Simulation summary

C₂N₇PtSr₆ in P2₁2₁2 by DFT-r2SCAN -> magnetic moment 0.0 μB per atom
Ca4Cd3ZnHf8O24 in Pm by DFT-r2SCAN -> magnetic moment 0.0 μB per atom